Calculated properties

r²SCAN gives Ba2 Os3 Si5 in Ibam a magnetic moment per formula unit of 0.00 μB.
r²SCAN+rVV10 gives YZrBi in I4/mmm a magnetic moment per formula unit of 0.00 μB.
HSE predicts that Ge1 Mg6 O8 in Fm-3m has a magnetic moment per formula unit of 0.00 μB.
GGA-PBEsol predicts that Al2 Co4 In1 Mn1 in Pmmm (remark: another spin order may be lower) has a magnetic moment per formula unit of 4.55 μB.
GGA-PBE predicts that Fe2 I1 P1 in R-3m (remark: another spin order may be lower) has a magnetic moment per formula unit of 2.03 μB.
r²SCAN gives Au1 Pd6 V1 in P4/mmm a magnetic moment per formula unit of 0.00 μB.
r²SCAN gives Sr5Mo2N7 in P-1 a magnetic moment per formula unit of 0.00 μB.
r²SCAN predicts that PdPtAu in Pmma has a magnetic moment per formula unit of 0.40 μB.
r²SCAN+rVV10 predicts that Rb2 S4 Te1 Zn2 in C2/m has a magnetic moment per formula unit of 0.00 μB.
r²SCAN gives Co3WN5 in P3m1 a magnetic moment per formula unit of 0.38 μB.
r²SCAN+U gives Li4 O12 V7 in P-1 a magnetic moment per formula unit of 1.00 μB.
GGA-PBEsol predicts that HgMnTe2 in P-4m2 (remark: not the ground state) has a magnetic moment per formula unit of 4.96 μB.